Simulation summary

Formula & Symmetry & System & Functional & Remark & Result \\
\hline
HfGeO4 & I41/a & Pd substituting for Hf, 1 in 8 & HSE06 & - & calculated largest eigenvalue gap in the neighborhood of the Fermi level 2.945 eV; calculated E$_{gap}$ (HOMO-LUMO) 2.426 eV \\
amorphous Ge38Sb11Se51 & - & - & r²SCAN with HSE06's shift & a learned potential made the glass; this method failed a lab check: Tauc gap, between like materials & calculated Tauc optical gap 1.047 eV \\
NiBaBr$_6$ & R$\bar{3}$m, rhombohedral & - & LDA & - & mean atomic volume 25.9 Å³ per atom \\
BaMgCu2Si2 & P-3m1 & - & r²SCAN & - & minimum Cu–Si interatomic distance 2.44 Å; minimum Mg–Cu interatomic distance 2.69 Å; minimum Ba–Si interatomic distance 3.39 Å \\
AlAgSi$_2$O$_6$ & C2/c, monoclinic & - & r²SCAN & - & C$_{11}$ 70.2 GPa; C$_{12}$ 23.9 GPa; C$_{13}$ 36.5 GPa; C$_{22}$ 92.8 GPa; C$_{23}$ 82.5 GPa; C$_{33}$ 196 GPa \\
Ga2Al5IrO12 & P-1 & carriers: electrons & HSE06 with spin-orbit coupling where it matters, at 300 K & - & m*$_{DOS}$,e (HSE06) 0.38 m_e \\
ordered HfTaSe$_{3.5}$Te$_{0.5}$ & Pm, monoclinic & - & rev-vdW-DF2 & - & mean atomic volume 23.9 Å³ per atom \\
HfSnSe3 & Pnma & - & r²SCAN+rVV10 & - & mean atomic volume 26.8 Å³ per atom \\
Ni$_3$Ta$_2$Se$_8$ & Pbam, orthorhombic & - & r²SCAN & - & C$_{11}$ 38.4 GPa; C$_{12}$ 12.3 GPa; C$_{13}$ 10.6 GPa; C$_{22}$ 63.1 GPa; C$_{23}$ 14.7 GPa; C$_{33}$ 154 GPa \\
Au$_3$Hf$_2$ & P4/nmm, tetragonal & (101)-oriented surface, 10.2 Å thin film & LDA & doubtful: it includes the strain energy of another functional's geometry & surface formation energy 2.38 J m-2 \\
HfZnN$_2$ & P3m1, trigonal & silver interstitial (Ag$_\text{i}$) & the study of a defect (r²SCAN, against HSE06's band edges) & - & defect formation energy at mid-gap under the most favorable growth conditions 3.30 eV; ΔE$_f$ of the interstitial (E$_F$ at mid-gap, μ of the pure element) 3.11 eV \\
antiperovskite Ca3SnO & Pm-3m & Cl on O's site & HSE06 & - & (+1/0) level relative to the valence band maximum 0.37 eV; donor ionization energy (+1/0) 0.00 eV \\